{"formula": "triclinic Mg4TiN4", "sg": "P-1, #2", "case": "substitutional Tm on the Mg site, on the 2i (0.25, 0.74, 0.5) site", "xc": "r2SCAN with HSE06 band edges", "remark": "further charges may be stable", "unpaired electrons outside 4f shells (charge +1)": 0.00, "unpaired electrons outside 4f shells (charge 0)": 1}
{"formula": "tetragonal MgCdSi2P4", "sg": "I-4, #82", "case": "substitutional Dy on the Cd site", "xc": "r2SCAN with HSE06 band edges", "unpaired electrons outside 4f shells (charge +1)": 0.00, "unpaired electrons outside 4f shells (charge 0)": 1}
{"formula": "tetragonal CuMg2AlSe4", "sg": "I-42m, #121", "case": "substitutional Er on the Cu site", "xc": "r2SCAN with HSE06 band edges", "unpaired electrons outside 4f shells (charge +2)": 0.00, "unpaired electrons outside 4f shells (charge +1)": 1, "unpaired electrons outside 4f shells (charge 0)": 0.00}
{"formula": "Pr5Si2O8(SeO3)3F", "sg": "P-1", "case": "Pr vacancy, site 2i at 0.35 0.47 0.26", "xc": "r2SCAN with HSE06 band edges", "remark": "further charges may be stable", "unpaired electrons outside 4f shells (charge +3)": 0.00, "unpaired electrons outside 4f shells (charge +1)": 0.00, "unpaired electrons outside 4f shells (charge -1)": 0.00, "unpaired electrons outside 4f shells (charge -2)": 1, "unpaired electrons outside 4f shells (charge -3)": 0.00}
{"formula": "rhombohedral DyOF", "case": "substitutional Hf on the Dy site", "xc": "r2SCAN with HSE06 band edges", "unpaired electrons outside 4f shells (charge +1)": 0.00, "unpaired electrons outside 4f shells (charge 0)": 1, "unpaired electrons outside 4f shells (charge -1)": 0.00}
{"formula": "orthorhombic MgGaF5", "sg": "C222_1, #20", "case": "substitutional Er on the Mg site", "xc": "r2SCAN with HSE06 band edges", "unpaired electrons outside 4f shells (charge +1)": 0.00, "unpaired electrons outside 4f shells (charge 0)": 1, "unpaired electrons outside 4f shells (charge -1)": 0.00}
{"formula": "B-Ta2O5", "sg": "C2/c", "case": "Gd on Ta's site", "xc": "r2SCAN with HSE06 band edges", "remark": "further charges may be stable", "unpaired electrons outside 4f shells (charge 0)": 0.00, "unpaired electrons outside 4f shells (charge -1)": 1, "unpaired electrons outside 4f shells (charge -2)": 0.00}
{"formula": "orthorhombic CaAl4S7", "sg": "Pmn2_1, #31", "case": "substitutional Tb on the Ca site", "xc": "r2SCAN with HSE06 band edges", "unpaired electrons outside 4f shells (charge +1)": 0.00, "unpaired electrons outside 4f shells (charge 0)": 1, "unpaired electrons outside 4f shells (charge -1)": 0.00}
{"formula": "wadeite (K2ZrSi3O9)", "case": "substitutional Tm on the K site", "xc": "r2SCAN with HSE06 band edges", "remark": "further charges may be stable", "unpaired electrons outside 4f shells (charge +2)": 0.00, "unpaired electrons outside 4f shells (charge +1)": 1, "unpaired electrons outside 4f shells (charge 0)": 0.00}
{"formula": "CsSmSiS4", "sg": "P212121", "case": "Co on Sm's site", "xc": "r2SCAN+rVV10 with HSE06 band edges", "unpaired electrons outside 4f shells (charge 0)": 2, "unpaired electrons outside 4f shells (charge -2)": 2}